crystal  symmetry  case  theory  volume change on inserting one N atom [Å^3]  change in total magnetic moment of the cell on adding one N atom [μB]
GdBaO2  R-3m  N in an interstitial position (N_i)  DFT-r2SCAN  20.1  0.34